crystal & symmetry & method & result \\
\hline
Ga$_3$B$_3$As$_4$Sb$_2$ & P3m1 & r2SCAN & conventional cell volume 237.8 Å³; number of atoms in the cell 12 \\
CuIn$_5$S$_4$Se$_4$ & P$\bar{4}$2m & PET-OMat-S (machine-learned potential) & conventional cell volume (Z = 1) 386.3 Å³ \\
intermetallic BaCuZnAl & R3m & vdW-DF3-opt2 & conventional cell volume (hexagonal axes) 281.0 Å³; number of formula units Z 3 \\
Li$_8$SnB (lithium tin boride) & R$\bar{3}$m & r2SCAN & conventional cell volume (hexagonal axes) 463.2 Å³; number of atoms in the cell 30 \\